First-principles data

We ran DFT (r2SCAN) on Hf2Ti3N4 in P-3m1 and found that its magnetic moment per formula unit is 0.00 μB.